Calculations on a SrHfV2O8(101) slab (C2/m) (2 O termination above 2 O and V) with r²SCAN yield a surface formation energy of 0.6 J/m^2.

Calculations on the (001) surface of Mg(H2SO4)2(HSO4)2 (P21/c) (ending in O over H (out of HO2), 2 O (out of HO2), H (out of HO), O, half a plane of S, O (out of HO), O, H (out of HO2), 2 O (out of HO2) and Mg) with r2SCAN+rVV10 yield a surface formation energy of 0.4 J/m^2.

Calculations on a Li2Mn2GeO5(101) slab (P2_1) with r²SCAN yield a surface formation energy of 0.9 J/m^2.

Calculations on an YbBr2(010) slab (Pnnm) (16.9 Å film) with r²SCAN yield a surface formation energy of 0.3 J/m^2.

Calculations on the (121) surface of Cu3AlTe3 (Pnma) with r²SCAN yield a surface formation energy of 0.3 J/m^2.

With r²SCAN, we obtain for a Be2GaAl5Si2N10(101) slab (P2_1) a surface formation energy of 1.8 J/m^2.

Calculations on the (101) surface of HgIn6Te4 (P-1) with r2SCAN+rVV10 yield a surface formation energy of 0.4 J/m^2.

With r²SCAN, we obtain for a La5Ge6(110) slab (Cmmm) (Ge termination above La, Ge and La) a surface formation energy of 0.8 J/m^2.

With r²SCAN, we obtain for a LiGe(0001) slab (R-3m) a surface formation energy of 0.3 J/m^2.

With r²SCAN, we obtain for a Ca2TeO5(100) slab (C2/c) a surface formation energy of 1.0 J/m^2.

With r²SCAN, we obtain for a Na3VO4(010) slab (Pmn2_1) a surface formation energy of 0.4 J/m^2.

Calculations on a Cu2SnTe3(112) slab (Imm2) with r2SCAN+rVV10 yield a surface formation energy of 0.5 J/m^2.

Calculations on a Sc4Pd5Ag(110) slab (P4/mmm) (4.7 Å film) with r²SCAN yield a surface formation energy of 1.2 J/m^2.

With r2SCAN+rVV10, we obtain for a Ba5Bi2O2(201) slab (P4/mmm) (remark: may be polar) a surface formation energy of 0.7 J/m^2.

With r²SCAN, we obtain for a Th3Tl5(111) slab (Cmcm) (Tl termination above Tl and Th) a surface formation energy of 0.9 J/m^2.

With HSE12s, we obtain for the (101) surface of CoAu5 (P4/mmm) (11.1 Å film) (remark: doubtful: it includes the strain energy of another functional's geometry) a surface formation energy of 1.3 J/m^2.